DFT results

compound & space group & system & functional & remark & result & experiment \\
\hline
MnNbAl & P6$_{3}$/mmc, #194 & - & SevenNet-l3i5 (machine-learned potential) & - & enthalpy of formation -0.26 eV atom⁻¹ & - \\
AuRhS$_{2}$ & P2/c, #13 & - & PET-OMat-S (machine-learned potential) & - & B$_{0}$ 103 GPa & - \\
SrLa$_{2}$Co$_{3}$O$_{9}$ & P$\bar{1}$, #2 & - & r2SCAN+U & - & absolute difference between majority- and minority-spin VBM energies 0.39 eV; energy separation between the spin-up and spin-down conduction band minima 0.35 eV & - \\
Ba$_{4}$GeSb & Pnma, #62 & - & r²SCAN & - & maximum sphere-projected spin moment 0.07 μB & - \\
LaMg2Zn & F-43m & - & r²SCAN & - & C$_{abs}$/V of a small sphere in water (400–700 nm) 13 μm²/μm³; C$_{abs}$/V of a small sphere in water (700–1350 nm) 4.7 μm²/μm³ & - \\
TaSe$_{2}$ & R$\bar{3}$m, #166 & +1% (0001) biaxial strain & r2SCAN+D3(BJ) & - & lowest Γ-point phonon frequency excluding acoustic modes (imaginary reported as negative) 150.2 cm-1 & - \\
P63/mcm Ti5Si3(10-10) on R3m GeTe(11-20) & - & - & r2SCAN+rVV10 & this method failed a lab check: work of separation & ideal work of separation (W$_{sep}$) 2.74 J/m2 & - \\
Nb$_{6}$Sn$_{5}$ & Immm, #71 & - & PBEsol+DMFT at 600 K with a fixed double counting, paramagnetic & - & paramagnetic DMFT band gap 0.0 eV; DMFT mass renormalization 1.12; Sommerfeld parameter γ per f.u. in dynamical mean-field theory (DMFT) 16.6 mJ/(mol K²); instantaneous local moment (DFT+DMFT) 1.762 μB; long-time local moment from DMFT 0.12 μB & band gap = 0 eV (a metal, no gap) \\
AuGaI$_{4}$ & P2/c, #13 & - & derived from G₀W₀@r2SCAN & - & calculated lowest direct QP bandgap (G0W0, before subtracting the exciton binding energy) 3.40 eV & - \\
Zr$_{5}$W & Cm, #8 & - & r²SCAN & - & spectral reflectance R(λ) at 450 nm 51 %; spectral reflectance R(λ) at 550 nm 54 %; spectral reflectance R(λ) at 633 nm 56 %; spectral reflectance R(λ) at 650 nm 57 % & - \\
HgNiO3 & R-3 & (0001) surface, no spin & r2SCAN+U & - & surface ionization energy 6.10 eV & - \\
Al$_{4}$MnPd$_{5}$ & P4/mmm, #123 & - & SevenNet-l3i5 (machine-learned potential) & not the ground state; doubtful: it relaxed to a cell whose proportions differ from the given one's by over 8% & cell volume per atom 14.7 A^3/atom & - \\
Tl2IrBr2F4 & C2/m & - & r2SCAN+rVV10 & - & absolute difference between majority- and minority-spin VBM energies 0.15 eV; energy separation between the spin-up and spin-down conduction band minima 0.95 eV & - \\
Cu$_{3}$Mo$_{2}$O$_{8}$(OH)$_{2}$ & P$\bar{1}$, #2 & - & r2SCAN+U & - & mean Bader atomic volume of copper 9.3 Å³; mean Bader atomic volume of molybdenum 11.1 Å³; mean Bader atomic volume of oxygen 15.3 Å³; mean Bader atomic volume of hydrogen 2.1 Å³ & - \\
ZnSe$_{2}$O$_{5}$ & Pbcn, #60 & Zn vacancy, in equilibrium with the host's decomposition products & r2SCAN with HSE06 band edges & - & defect formation enthalpy with the Fermi energy at midgap 0.73 eV & - \\
Hf$_{3}$S$_{5}$Se & Cm, #8 & - & r2SCAN+D3(BJ) & - & enthalpy of formation -1.83 eV atom⁻¹ & - \\
Ba$_{2}$Pd$_{2}$Ga$_{3}$(20$\bar{1}$) slab & C2/m, #12 & outermost layer Ba, subsurface Ga & r²SCAN & - & scalar surface stress ½ Tr f (positive if tensile) 0.6 N/m & - \\
InGaN$_{2}$ & Pmc2$_{1}$, #26 & - & r²SCAN & - & C$_{11}$ 274 GPa; C$_{12}$ 116 GPa; C$_{13}$ 92.8 GPa; C$_{22}$ 284 GPa; C$_{23}$ 103 GPa; C$_{33}$ 306 GPa & - \\
Sr$_{5}$V$_{3}$O$_{12}$F & P6$_{3}$/m, #176 & Mo-on-vanadium substitution & r2SCAN with HSE06 band edges & - & (0/+1) thermodynamic transition level above the valence band edge 4.38 eV; (0/+1) thermodynamic transition level below the conduction band edge 1.28 eV; (−1/0) thermodynamic transition level above the valence band edge 5.23 eV; (−1/0) thermodynamic transition level below the conduction band edge 0.43 eV & - \\
Rb$_{3}$Cu$_{2}$Cl$_{7}$ & Ccce, #68 & - & r2SCAN+U+rVV10 & - & T$_{N}$ 46 K; magnetic ordering temperature in the mean-field approximation 308 K; Θ$_{CW}$ -276 K; spin-wave bandwidth 127 meV; maximum spin wave speed c$_{max}$ 39 km/s & - \\
ZnIn$_{2}$SnAs$_{4}$ & I$\bar{4}$2m, #121 & hole carriers & HSE06+SOC & - & (S²σ/τ)_max at T = 300 K 7.4 ×10¹⁰ W/(m K² s); (S²σ/τ)_max at T = 600 K 27 ×10¹⁰ W/(m K² s); (S²σ/τ)_max at T = 900 K 54 ×10¹⁰ W/(m K² s) & - \\
BeZnGe$_{2}$As$_{4}$ & I$\bar{4}$, #82 & Fe-on-Zn substitution, in the growth regime where the defect forms most readily & r2SCAN with HSE06 band edges & - & formation energy (charge +2, Fermi level at VBM) 1.41 eV; formation energy (charge +1, Fermi level at VBM) 0.63 eV; formation energy (charge 0, Fermi level at VBM) 0.68 eV; formation energy (charge -1, Fermi level at VBM) 1.47 eV; formation energy (charge -2, Fermi level at VBM) 3.19 eV & - \\
film of V(110) on Cu$_{2}$WS$_{4}$(001) & - & - & r2SCAN+rVV10 & this method failed a lab check: work of separation & ideal work of separation (W$_{sep}$) 2.71 J/m2 & - \\
MoMnGaC & P$\bar{6}$m2, #187 & - & r2SCAN+SOC & - & magnetocrystalline anisotropy K -0.37 MJ/m³; MAE -0.11 meV per magnetic atom & - \\
Cs$_{2}$AgAuBr$_{2}$Cl$_{4}$ & I4/mmm, #139 & - & r2SCAN+rVV10 & - & cell volume per atom 30.1 A^3/atom & - \\
Sr$_{2}$CeHfO$_{6}$ & P2$_{1}$/c, #14 & - & r²SCAN & - & net spin moment 0.00 μ_B/atom & - \\
CuAgAu$_{4}$Zn$_{2}$ & R$\bar{3}$m, #166 & - & r²SCAN & - & density of states at the Fermi level 0.25 per eV per atom & - \\
Ru$_{2}$B$_{3}$ & P6$_{3}$/mmc, #194 & isolated Al solute atom & r²SCAN & it replaces B; with a chemical potential of -0.36 eV for the replaced atom & solution energy relative to the elemental solute 1.20 eV & - \\
RhCuGe & P4/nmm, #129 & - & r²SCAN & - & zz component of the Rh electric-field-gradient tensor in its principal axis system -0.20 ×10²¹ V/m²; EFG asymmetry parameter η at the Rh site 0.00; zz component of the Cu electric-field-gradient tensor in its principal axis system 0.52 ×10²¹ V/m²; EFG asymmetry parameter η at the Cu site 0.00; absolute value of the nuclear quadrupole coupling constant of copper 2.75 MHz; highest zero-field quadrupole resonance frequency of the Cu nuclei 1.38 MHz & - \\
Mg$_{2}$GeO$_{4}$(111) on a ZnO(11$\bar{2}$0) substrate & - & - & r2SCAN+rVV10 with HSE06 band edges & - & valence band discontinuity ΔE$_{v}$ (positive if higher in the film) -1.11 eV; conduction band discontinuity ΔE$_{c}$ (positive if higher in the film) 1.62 eV & - \\
Sr3LaBi3 & P213 & temperature: 600, bands: hse06, carriers: electrons, doping: 19 & strained cells' stresses (r2SCAN+rVV10) & - & longitudinal elastic stiffness given to AMSET 69 GPa & - \\
SbN$_{9}$ & R$\bar{3}$, #148 & at 4 GPa & r2SCAN+D3(BJ) & - & lowest Γ-point phonon frequency excluding acoustic modes (imaginary reported as negative) 79.13 cm-1 & - \\